DFT results

HSE06 run on Cd0.114Zn0.886Te (F-43m), chemically disordered alloy finished: calculated electronic band gap = 2.21 eV